First-principles data

- WRu2Ag in Ama2: MACE-MPA-0 (machine-learned potential) unit-cell volume (16 atoms) 239.7 Å³